Simulation summary

| compound | space group | case | theory | result | expt. |
|---|---|---|---|---|---|
| cubic aluminum nitride | F-43m, cubic | - | PET-OMAD-S (machine-learned potential) | Hill-averaged Poisson ratio 0.253; longitudinal sound velocity v_l (polycrystalline) 10.35 km s⁻¹; polycrystalline shear wave velocity 5.952 km s⁻¹; elastic Debye temperature θ_D 898.9 K | AlN (P63mc): Poisson's ratio = 0.25 (ceramic, hot-pressed), longitudinal speed of sound = 10.45 km/s (ceramic, sintered, 4-6 um grains, 1-2% voids); AlN (wurtzite, P63mc): transverse speed of sound = 6333 m/s, Debye temperature = 950 K (0 K, calorimetric) |
| sulvanite-type Cu3NbTe4 | P-43m | - | PBE | atomic volume 27.1 Å³/atom | - |
| neodymium tantalate (NdTaO4) | P21/c, monoclinic | - | r2SCAN+rVV10 | bulk modulus B_0 162 GPa | - |
| KNb3S6 | P-3m1, trigonal | wavelength: 555, thickness: 200 | r2SCAN | colour coordinate b* -10; C*_ab 10; solar absorptance α_s (flat surface) 72 %; bandwidth of hyperbolic dispersion 0.70 eV; polarization contrast in reflectance at 555 nm 7 points | - |
| ThCr2Si2-type As2BaPd2 | I4/mmm, tetragonal | - | r2SCAN | minimum plasma frequency over polarization directions 4.32 eV; solar absorptance α_s (flat surface) 48 %; −ε_1/ε_2 at 633 nm 0.25; spectral reflectance at 633 nm 55 %; light transmittance τ_v of a layer of thickness 10 nm under daylight illumination 42 %; polarization contrast in reflectance at 633 nm 18 points | - |
| BiI2S2Sb | Pmn21, orthorhombic | - | r2SCAN | total magnetic moment per atom 0.00 Bohr magnetons per atom | - |
| rock-salt barium selenide | Fm-3m, cubic | - | PBEsol | highest zone-center phonon frequency of the computed cell 118.5 cm⁻¹; Hill-averaged Poisson ratio 0.263; longitudinal sound velocity v_l (polycrystalline) 3.730 km s⁻¹; polycrystalline shear wave velocity 2.117 km s⁻¹; elastic Debye temperature θ_D 213.7 K | - |
| ZrWC2 | P-6m2 | - | PET-OMat-S (machine-learned potential) | elastic constant C44 114.0 GPa; Hill-averaged Poisson ratio 0.282; longitudinal sound velocity v_l (polycrystalline) 6.443 km s⁻¹; polycrystalline shear wave velocity 3.550 km s⁻¹; elastic Debye temperature θ_D 522.1 K | - |